Simulation summary

With DFT-r2SCAN, we obtain for double perovskite Ba2YSbO6 an average atomic basin volume of barium from Bader analysis of 22.8 Å3, an average atomic basin volume of yttrium from Bader analysis of 11.7 Å3, an average atomic basin volume of antimony from Bader analysis of 8.7 Å3 and an average atomic basin volume of oxygen from Bader analysis of 14.0 Å3.
With DFT-r2SCAN, we obtain for Fe2Ru2Ir5 (C2/m) a Fe spin moment magnitude (with SOC) of 3.00 μ_B.
Calculations on orthorhombic Bi2Se3 (Pnma) (+0.75% uniaxial strain along [010]) with DFT-r2SCAN yield an electron band mass of 0.32 mₑ. Experiment gives unstrained Bi2Se3 (trigonal, R-3m) an electron mass of 0.15 m_e (density-of-states).
Calculations on the (111) surface of Hf2Co2H (Cmce) with DFT-PBEsol yield a surface energy γ of 2.0 J m⁻².
With DFT-r2SCAN, we obtain for CaIn2Ge2 (P-3m1) a theoretical band gap Eg of 0.0 eV.
With DFT-r2SCAN, we obtain for Ti3Si (I-4) a theoretical band gap Eg of 0.0 eV.
With optB88-vdW, we obtain for CoPt3 (Pmmm) a DOS near EF (about ±0.4 eV) of 1.311 states/eV per atom, a spin polarisation of the electronic states near the Fermi level of -26.00 % and a maximum local spin moment of 1.920 μ_B. In the lab, CoPt3 (L1_2 ordered, Pm-3m) shows an ordered moment of 1.64 μB (for Co, bulk, chemically ordered, polarized neutron scattering).
Calculations on BaB2S4 (Cc) with the study of doping limits (r²SCAN+rVV10, against HSE06's band edges) yield an n-type Fermi-level pinning position below the conduction band edge of 0.81 eV.
Calculations on CaScSi2 (Amm2) with DFT-r2SCAN yield an electric field gradient Vzz at Ca of 0.63 ×10²¹ V/m², a quadrupole asymmetry parameter for calcium of 0.23, a magnitude of the Ca quadrupole coupling constant of 0.623 MHz, a highest NQR transition frequency for Ca of 0.133 MHz, an electric field gradient Vzz at Sc of 0.92 ×10²¹ V/m² and a quadrupole asymmetry parameter for scandium of 0.62.
With r²SCAN+rVV10, we obtain for amorphous As24Se39Te37 (remark: a learned potential made the glass; its conductivities tend to be high) a Cahill-Pohl minimum thermal conductivity at room temperature of 0.24 W/(m K), a high-temperature limit of the Cahill-Pohl minimum thermal conductivity of 0.24 W/(m K), a longitudinal speed of sound of 2.10 km s⁻¹ and a transverse speed of sound of 1.12 km s⁻¹.
With r²SCAN+rVV10, we obtain for the hexagonal Ru(0001)/trigonal La2O2Se(0001) interface (remark: this method failed a lab check: work of separation) a work of separation of 1.39 J m⁻².
Calculations on AgAu3Si (Amm2) with DFT-r2SCAN yield a color coordinate L* of 85, a colour parameter a* of -1, a CIELAB yellow-blue coordinate b* of 4 and a metric chroma C*ab of 4.